First-principles data

- Fe4Ni in I4/m: r2SCAN net magnetic moment 11.94 μB/formula unit
- hexagonal Ba₃BiBO₃ in P6₃/mmc, no. 194: HSE06 magnetic moment 0.00 μB per formula unit
- cubic SrTiO₃ in Pm-3m, no. 221: r2SCAN+rVV10 net moment per formula unit 0.00 μB
- NaAgSb2 in Pna21: HSE06 M_tot per f.u. 0.00 Bohr magnetons
- rhombohedral MnSnSe₃ in R3, no. 146: PBE (remark: another spin order may be lower) total magnetic moment 3.48 μB per formula unit
- monoclinic Cu₄GeO₆ in C2, no. 5: r2SCAN+U+rVV10 magnetic moment 0.00 μB per formula unit
- Ti2Fe2Rh2ZnAl in P-4m2: r2SCAN (remark: doubtful; another spin order may be lower) total magnetic moment per formula unit 0.91 μB
- triclinic K₂₄Ag₇RhF₄₈ in P-1, no. 2: r2SCAN (remark: the magnetic order is undecided) net magnetic moment 10.07 μB per formula unit
- orthorhombic LaNi₄Rh in Cmmm, no. 65: r2SCAN net magnetic moment 2.21 μB/formula unit
- Rb2TlBi2F10 in Pmmm: r2SCAN M_tot per f.u. 0.00 Bohr magnetons
- orthorhombic Ga₂Ge₇ in Cmc2₁, no. 36: r2SCAN total magnetic moment 0.00 μB/formula unit
- orthorhombic AgAlSeS in I2₁2₁2₁, no. 24: r2SCAN+rVV10 magnetic moment per formula unit 0.00 μB
- orthorhombic ZnAl₂As₂S in Cmc2₁, no. 36: HSE06 total magnetic moment 0.00 μB per formula unit
- monoclinic Ba₂ZnSnN in P2₁/m, no. 11: r2SCAN+rVV10 magnetic moment 0.36 μB/formula unit
- rhombohedral In₂TiBr₆ in R-3, no. 148: r2SCAN+rVV10 magnetic moment 0.00 μB/formula unit
- GdPd2Al3 in P6/mmm: rVV10+U (remark: other calculations of this phase find no net moment) magnetic moment per formula unit 7.20 μB
- orthorhombic MnAu₅Cu₆ in Immm, no. 71: PBEsol M_tot per f.u. 3.85 Bohr magnetons
- Ta2WC3 in P63mc: PBEsol magnetic moment per formula unit 0.00 μB
- monoclinic FeMn₂S₄ in C2/m, no. 12: rev-vdW-DF2+SOC (remark: another spin order may be lower) magnetic moment 1.88 μB per formula unit
- monoclinic LiVTiSe₄ in Cm, no. 8: PBEsol magnetic moment 1.72 μB per formula unit
- hexagonal NdVO₄ in P6₂22, no. 180: r2SCAN (remark: 4f moments left out) net magnetic moment 0.00 μB per formula unit
- cubic MnPt₂Al in Fm-3m, no. 225: rSCAN (remark: other calculations of this phase find no net moment) total magnetic moment per formula unit 4.50 μB
- rhombohedral YSbO₃ in R-3, no. 148: r2SCAN+rVV10 total magnetic moment 0.00 μB/formula unit
- orthorhombic LiSr₃Al in Cmcm, no. 63: r2SCAN+rVV10 net moment per formula unit 0.00 μB
- Th3P4-type La₃Se₄: RPBE total magnetic moment 0.00 μB per formula unit
- MnRhO4 in I41md: r2SCAN+U net magnetic moment 2.00 μB per formula unit
- HfZr2VN4 in P4mm: PBEsol (remark: another spin order may be lower) magnetic moment 1.51 μB per formula unit
- (CO2)(BF3)2 in P-1: r2SCAN+rVV10 total spin moment per formula unit 0.00 μB
- defect chalcopyrite CdGa2Se4 in I-4: r2SCAN+rVV10 M_tot per f.u. 0.00 Bohr magnetons
- LuOI in P4/nmm: vdW-DF-cx magnetic moment 0.00 μB/formula unit
- orthorhombic KVO₃ in Pnma, no. 62: r2SCAN net moment 0.00 μB/formula unit
- KY2CuS4 in Cmcm: r2SCAN total magnetic moment 0.00 μB/formula unit